We ran r2SCAN+rVV10 on orthorhombic sodium hexafluorostannate(IV) (Na2SnF6) in Fddd, No. 70 and found that its unit cell volume is 1100 Å³ and its number of formula units Z is 8. When tetragonal GaAl2BaSi in I4mm, No. 107 is calculated with HSE06, the cell volume is 218.3 Å³, the number of atoms in the cell is 10 and the volume per atom is 21.83 Å³. We ran PBEsol on orthorhombic GaLaCaSi in Amm2, No. 38 and found that its unit cell volume (8 atoms) is 200.5 Å³ and its volume per atom is 25.06 Å³. We ran r2SCAN+rVV10 on orthorhombic ZrSSe in Pmn21, No. 31 and found that its cell volume V is 296.2 Å³, its number of atoms in the cell is 12 and its volume per atom is 24.68 Å³. We ran LDA on L12 Ir3Zr and found that its volume of the conventional unit cell is 59.76 Å³ and its number of formula units Z is 1. When rhombohedral Ta2Hf2La2N5 in R-3m, No. 166 is calculated with r2SCAN, the unit cell volume (hexagonal axes, Z = 3) is 463.0 Å³. When tetragonal CaK2H2I2 in P4/mmm, No. 123 is calculated with SevenNet-0+D3(BJ) (machine-learned potential), the cell volume V is 220.1 Å³ and the number of formula units Z is 1. When Sr2TaP2 in Pmmn is calculated with r2SCAN, the unit cell volume is 251.1 Å³ and the number of atoms in the cell is 10.